When BaCaZr2O6 (P4/mmm) is calculated with PBEsol, the unit-cell volume is 142.4 Å³ and the number of formula units Z is 1.